Simulation summary

RbKN2F [C2/m] was studied in PBEsol, where its bulk modulus K equals 24 GPa.
MoCoB2 [Pnma] was studied in r2SCAN, where its bulk modulus K equals 310 GPa.
Ca2RuIr3Si4 [P-4m2] was studied in r2SCAN, where its bulk modulus K equals 160 GPa.
4H-Ge [P63/mmc] was studied in r2SCAN, where its bulk modulus K equals 71 GPa. As measured, Ge (diamond, Fd-3m) has a bulk modulus of 75 GPa (single crystal, adiabatic).